First-principles data

| Formula | Space group | Theory | Result |
|---|---|---|---|
| Pb5CdSeTe5 | No. 156 | PET-OMAD-S (machine-learned potential) | cell volume V (12 atoms) 376.9 Å³; volume per atom 31.41 Å³ |
| MnRu4Si3 | No. 139 | MACE-MPA-0 (machine-learned potential) | conventional cell volume (Z = 2) 204.9 Å³; volume per atom 12.81 Å³ |
| BaZn | Pm-3m | r2SCAN | unit-cell volume (2 atoms) 67.90 Å³; volume per atom 33.95 Å³ |
| RhCu4 | No. 87 | MACE-MPA-0 (machine-learned potential) | unit cell volume 125.3 Å³; number of atoms in the cell 10; volume per atom 12.53 Å³ |
| Sr2MgH6 | No. 164 | r²SCAN+rVV10 | conventional cell volume 107.3 Å³; number of atoms in the cell 9 |
| Ni3Si4 | No. 12 | PBEsol | cell volume V 173.8 Å³; number of atoms in the cell 14; volume per atom 12.41 Å³ |
| tin monosulfide (SnS) | No. 129 | LDA | unit cell volume 94.72 Å³; number of formula units Z 2 |
| Pb2TeI2 | No. 166 | LDA | unit cell volume (hexagonal axes) 549.3 Å³; number of formula units Z 3 |